DFT results

niobium hemicarbide (P-3m1, No. 164)
functional: r2SCAN
bulk resistivity × MFP, basal plane: 26.98 10⁻¹⁶ Ω m²
(ρλ)_c: 22.90 10⁻¹⁶ Ω m²
ν (Hill average): 0.306
longitudinal wave velocity of the polycrystalline aggregate: 6.926 km s⁻¹
polycrystalline shear wave velocity: 3.661 km s⁻¹
Debye temperature Θ_D from the average sound velocity: 504.1 K
experimental value: NbC0.5 (alloy, rhombic): Debye temperature = 662 K (calorimetric)

Ba5Zr5Ge2S19 (P21)
functional: r2SCAN+rVV10
mass per unit volume: 4.17 g/cc
energy relative to the most stable decomposition products: 27 meV/atom
atomization energy per atom: 5.27 eV per atom

Pt₃TiSe₈ (C2/m, No. 12)
functional: r2SCAN+D3(BJ)
ΔE_f: -0.61 eV per atom

huntite-type YFe3(BO3)4 (R32)
functional: r2SCAN
V/N: 9.9 Å^3/atom

NbPt (P63/mmc)
functional: MACE-MPA-0 (machine-learned potential)
V/N: 19.2 Å^3/atom

beta-brass (CuZn) (Pm-3m), +1% biaxial strain in the (111) plane
functional: PBEsol
lowest zone-centre optic mode frequency (negative when imaginary): 198.1 1/cm

ordered ScSe₀.₇₅S₀.₂₅ (R-3m, No. 166)
functional: isotropic Eliashberg theory in r2SCAN
isotropic Eliashberg T_c: 3.0 K

Pt₃La₂KAs₃ (P-6m2, No. 187)
functional: r2SCAN
V/N: 23.9 Å^3/atom

Mn3Co3Al2 (Pn-3m)
functional: r2SCAN
mass per unit volume: 6.82 g/cc
atomization energy per atom: 4.20 eV per atom
DOS at the Fermi level: 0.21 per eV per atom

CuMgPdSn (F-43m)
functional: PET-OMAD-S (machine-learned potential)
V/N: 16.0 Å^3/atom

Pb2BiBrCl6 (Immm)
functional: HSE06
calculated smallest direct band-gap energy E_g,dir: 3.11 eV

BeFeMo (Cmcm, No. 63)
functional: r2SCAN
bulk elastic modulus: 205 GPa